Calculated properties

With r2SCAN+D3(BJ), we obtain for rhombohedral Ta<sub>4</sub>SeS<sub>7</sub> (R3m, rhombohedral) a volume of the unit cell (hexagonal axes) of 725.4 Å³ and a number of formula units Z of 3.